r2SCAN gives La6RuRh2Ir in R3 a convex hull distance ΔE_hull of 41 meV per atom, a crystal binding energy relative to isolated atoms of 5.37 eV atom⁻¹, a density of states at the Fermi level of 0.49 per eV per atom, a γ_band of 11.5 mJ/(mol K²), a calculated density of 7.54 g cm⁻³ and a DFT+SOC formation energy of -0.573 eV atom⁻¹. r2SCAN predicts that BaRhPt2Ga4 in R-3m, rhombohedral has a convex hull distance ΔE_hull of 82 meV per atom, a crystal binding energy relative to isolated atoms of 4.49 eV atom⁻¹, a density of states at the Fermi level of 0.55 per eV per atom, a γ_band of 10.48 mJ/(mol K²), a calculated density of 9.84 g cm⁻³ and a DFT+SOC formation energy of -0.705 eV atom⁻¹. r²SCAN+rVV10 gives RhSnS4 in C2/m a convex hull distance ΔE_hull of 104 meV per atom, a crystal binding energy relative to isolated atoms of 4.05 eV atom⁻¹, a density of states at the Fermi level of 0.66 per eV per atom, a γ_band of 9.30 mJ/(mol K²), a calculated density of 4.85 g cm⁻³ and a DFT+SOC formation energy of -0.449 eV atom⁻¹. r2SCAN gives ZrRh2Si2 in I4/mmm, tetragonal a convex hull distance ΔE_hull of 0.0 meV per atom, a crystal binding energy relative to isolated atoms of 6.23 eV atom⁻¹, a density of states at the Fermi level of 0.35 per eV per atom, a γ_band of 4.15 mJ/(mol K²) and a calculated density of 7.71 g cm⁻³. r2SCAN gives SrEr2S4 in Pnma, orthorhombic a CV,m at 50 K of 49.0 J/(mol K), a CV,m at 100 K of 105.0 J/(mol K), a CV,m at 200 K of 149.8 J/(mol K), a CV,m at 298 K of 162.4 J/(mol K), a CV,m at 600 K of 171.5 J/(mol K) and a CV,m at 1000 K of 173.6 J/(mol K). r2SCAN gives TaCoNi2 in Pmmn a convex hull distance ΔE_hull of 4 meV per atom, a crystal binding energy relative to isolated atoms of 5.76 eV atom⁻¹, a density of states at the Fermi level of 0.39 per eV per atom, a γ_band of 3.72 mJ/(mol K²), a calculated density of 12.29 g cm⁻³ and a DFT+SOC formation energy of -0.268 eV atom⁻¹. r2SCAN gives Mn5Co2 in R-3m, rhombohedral a convex hull distance ΔE_hull of 65 meV per atom, a crystal binding energy relative to isolated atoms of 3.79 eV atom⁻¹, a density of states at the Fermi level of 0.49 per eV per atom, a γ_band of 8.12 mJ/(mol K²) and a calculated density of 7.31 g cm⁻³. r²SCAN+rVV10 gives sanguite (KCuCl3) a vibrational contribution to the entropy at 50 K of 27.5 J/(mol K), a vibrational contribution to the entropy at 100 K of 73.5 J/(mol K), a vibrational contribution to the entropy at 200 K of 142.5 J/(mol K), a vibrational contribution to the entropy at 298 K of 188.0 J/(mol K), a vibrational contribution to the entropy at 600 K of 272.5 J/(mol K) and a vibrational contribution to the entropy at 1000 K of 336.0 J/(mol K). r2SCAN predicts that In(NO3)3 in Cc, monoclinic has a vibrational contribution to the entropy at 50 K of 34 J/(mol K), a vibrational contribution to the entropy at 100 K of 94 J/(mol K), a vibrational contribution to the entropy at 200 K of 190 J/(mol K), a vibrational contribution to the entropy at 298 K of 263 J/(mol K), a vibrational contribution to the entropy at 600 K of 424 J/(mol K) and a vibrational contribution to the entropy at 1000 K of 568 J/(mol K). r²SCAN+rVV10 predicts that RbTl2U3S8 in R3m, rhombohedral has a convex hull distance ΔE_hull of 76 meV per atom, a crystal binding energy relative to isolated atoms of 4.83 eV atom⁻¹, a density of states at the Fermi level of 0.57 per eV per atom, a γ_band of 18.9 mJ/(mol K²), a calculated density of 5.52 g cm⁻³ and a DFT+SOC formation energy of -1.378 eV atom⁻¹. r2SCAN predicts that Cu3Au-type ZrIr3 has a convex hull distance ΔE_hull of 0.0 meV per atom, a crystal binding energy relative to isolated atoms of 7.57 eV atom⁻¹, a density of states at the Fermi level of 0.63 per eV per atom, a γ_band of 5.92 mJ/(mol K²), a calculated density of 17.92 g cm⁻³ and a DFT+SOC formation energy of -0.793 eV atom⁻¹. PBEsol+DMFT gives Ta5Ru6Pt in Immm a γ of 16.78 mJ/(mol K²). r2SCAN gives C14 TbMg2 a convex hull distance ΔE_hull of 5 meV per atom, a density of states at the Fermi level of 0.97 per eV per atom, a γ_band of 6.84 mJ/(mol K²) and a calculated density of 4.42 g cm⁻³. PET-OMAD-S (machine-learned potential) gives Al2SiS in I-42d, tetragonal a min. optical phonon freq. at Γ (imag. as negative) of 113.4 1/cm, an orientation-averaged linear thermal expansion coefficient αL(300 K) of 3.832 ppm/°C, a Grüneisen parameter at 300 K of 0.462, a CP(T = 300 K) of 85.24 J/(mol K) and an entropy at 298.15 K of 96.64 J/(mol K). PBEsol+DMFT gives a Ti6CoCu5(001) slab in C2/m, monoclinic (6.3 Å thick) a γ of 78.88 mJ/(mol K²). r2SCAN predicts that ZrRuC in P-62m, hexagonal has a convex hull distance ΔE_hull of 331 meV per atom, a crystal binding energy relative to isolated atoms of 6.87 eV atom⁻¹, a density of states at the Fermi level of 0.45 per eV per atom, a γ_band of 3.21 mJ/(mol K²) and a calculated density of 8.95 g cm⁻³. PBEsol+DMFT predicts that Mn6CN2 in P-31m, trigonal (under 10 GPa pressure) has a γ of 102.33 mJ/(mol K²). r2SCAN gives FeRh3 in I4/mmm, tetragonal a convex hull distance ΔE_hull of 27 meV per atom, a crystal binding energy relative to isolated atoms of 5.34 eV atom⁻¹, a density of states at the Fermi level of 0.72 per eV per atom, a γ_band of 6.80 mJ/(mol K²) and a calculated density of 11.25 g cm⁻³. r2SCAN gives Pd2Pt6Zn in P42/mnm, tetragonal a convex hull distance ΔE_hull of 4 meV per atom, a crystal binding energy relative to isolated atoms of 5.06 eV atom⁻¹, a density of states at the Fermi level of 0.93 per eV per atom, a γ_band of 19.62 mJ/(mol K²), a calculated density of 17.88 g cm⁻³ and a DFT+SOC formation energy of -0.186 eV atom⁻¹. r2SCAN predicts that Sc4Ti2N3S3 in C2/c has a convex hull distance ΔE_hull of 90 meV per atom, a crystal binding energy relative to isolated atoms of 6.05 eV atom⁻¹, a density of states at the Fermi level of 0.28 per eV per atom, a γ_band of 8.0 mJ/(mol K²) and a calculated density of 4.23 g cm⁻³. r2SCAN predicts that C15b Laves phase CaMgNi4 has a convex hull distance ΔE_hull of 7 meV per atom, a crystal binding energy relative to isolated atoms of 3.87 eV atom⁻¹, a density of states at the Fermi level of 0.71 per eV per atom, a γ_band of 10.08 mJ/(mol K²) and a calculated density of 5.93 g cm⁻³. r2SCAN predicts that Pt6Cu2Al in P42/mnm, tetragonal has a convex hull distance ΔE_hull of 3 meV per atom, a crystal binding energy relative to isolated atoms of 5.47 eV atom⁻¹, a density of states at the Fermi level of 0.50 per eV per atom, a γ_band of 10.71 mJ/(mol K²), a calculated density of 17.22 g cm⁻³ and a DFT+SOC formation energy of -0.395 eV atom⁻¹. PBEsol+DMFT predicts that CoNi5Cu4 in P4/mmm, tetragonal (-2.4% [100] uniaxial strain) has a γ of 81.18 mJ/(mol K²). r2SCAN predicts that Sc2Co12Si7 in P-6, hexagonal has a convex hull distance ΔE_hull of 14 meV per atom, a crystal binding energy relative to isolated atoms of 5.11 eV atom⁻¹, a density of states at the Fermi level of 0.57 per eV per atom, a γ_band of 28.1 mJ/(mol K²) and a calculated density of 6.62 g cm⁻³. PBEsol+DMFT gives PrPd2In in Fm-3m, cubic (lattice parameters set to PrAg2In values) a γ of 5.532 mJ/(mol K²). r²SCAN+rVV10 predicts that Cu2RhCl6 in P-1, triclinic has a convex hull distance ΔE_hull of 45 meV per atom, a crystal binding energy relative to isolated atoms of 3.23 eV atom⁻¹, a density of states at the Fermi level of 0.67 per eV per atom, a γ_band of 14.31 mJ/(mol K²) and a calculated density of 3.95 g cm⁻³. When Ce3Pt3Bi4 (I-43d) is measured, the Sommerfeld coefficient is 9 mJ/(mol K²) (single crystal, small-gap semiconductor, from extrinsic carriers, specific heat). r²SCAN+rVV10 predicts that Ce3Pt3Bi4 in I-43d, cubic has a convex hull distance ΔE_hull of 9 meV per atom, a crystal binding energy relative to isolated atoms of 5.12 eV atom⁻¹, a density of states at the Fermi level of 1.01 per eV per atom, a γ_band of 23.9 mJ/(mol K²), a calculated density of 12.13 g cm⁻³ and a DFT+SOC formation energy of -0.923 eV atom⁻¹. r2SCAN predicts that LaAl(BO3)2 in R-3, rhombohedral has a vibrational contribution to the entropy at 50 K of 12 J/(mol K), a vibrational contribution to the entropy at 100 K of 38 J/(mol K), a vibrational contribution to the entropy at 200 K of 97 J/(mol K), a vibrational contribution to the entropy at 298 K of 151 J/(mol K), a vibrational contribution to the entropy at 600 K of 280 J/(mol K) and a vibrational contribution to the entropy at 1000 K of 393 J/(mol K). r2SCAN gives Sc2PtCu2 in Immm, orthorhombic a convex hull distance ΔE_hull of 93 meV per atom, a crystal binding energy relative to isolated atoms of 4.91 eV atom⁻¹, a density of states at the Fermi level of 0.52 per eV per atom, a γ_band of 6.15 mJ/(mol K²), a calculated density of 8.31 g cm⁻³ and a DFT+SOC formation energy of -0.599 eV atom⁻¹. r2SCAN predicts that Th2NbB6C3 in P6/mmm, hexagonal has a convex hull distance ΔE_hull of 0.0 meV per atom, a crystal binding energy relative to isolated atoms of 7.14 eV atom⁻¹, a density of states at the Fermi level of 0.23 per eV per atom, a γ_band of 6.4 mJ/(mol K²), a calculated density of 8.25 g cm⁻³ and a DFT+SOC formation energy of -0.610 eV atom⁻¹. r2SCAN gives La2Ir3AuAs4 in P-4m2, tetragonal a convex hull distance ΔE_hull of 88 meV per atom, a crystal binding energy relative to isolated atoms of 5.24 eV atom⁻¹, a density of states at the Fermi level of 0.48 per eV per atom, a γ_band of 11.4 mJ/(mol K²), a calculated density of 11.57 g cm⁻³ and a DFT+SOC formation energy of -0.823 eV atom⁻¹. PBEsol gives CaZn2As2 in P-3m1, trigonal a min. optical phonon freq. at Γ (imag. as negative) of 60.37 1/cm, an orientation-averaged linear thermal expansion coefficient αL(300 K) of 14.13 ppm/°C, an α⊥c(300 K) of 11.95 ppm/°C, an αc at 300 K of 18.49 ppm/°C, a Grüneisen parameter at 300 K of 1.406 and a CP(T = 300 K) of 121.00 J/(mol K).